{"compound": "Mg2Ge2As3P", "space_group": "C2", "system": "temperature: 600, bands: hse06, carriers: holes, doping: 19", "method": "phonons at Γ and the response to a field (r2SCAN)", "static permittivity, as AMSET was given it": 11.7, "polar phonon's effective energy [meV]": 40}
{"compound": "Y3InSe6", "space_group": "R3", "method": "phonons at Γ and the response to a field (r2SCAN)", "static permittivity, as AMSET was given it": 18.5, "polar phonon's effective energy [meV]": 26}
{"compound": "delafossite CuRhO2", "space_group": "R-3m", "system": "temperature: 600, bands: hse06, carriers: holes, doping: 21", "method": "phonons at Γ and the response to a field (r2SCAN)", "static permittivity, as AMSET was given it": 11.3, "polar phonon's effective energy [meV]": 76}
{"compound": "rhombohedral Ba3Mo2O9", "space_group": "R-3c", "method": "phonons at Γ and the response to a field (r2SCAN)", "static permittivity, as AMSET was given it": 17.7, "polar phonon's effective energy [meV]": 42}
{"compound": "trigonal NaNiIO6", "space_group": "P312", "method": "phonons at Γ and the response to a field (r2SCAN+U)", "static permittivity, as AMSET was given it": 8.5, "polar phonon's effective energy [meV]": 46}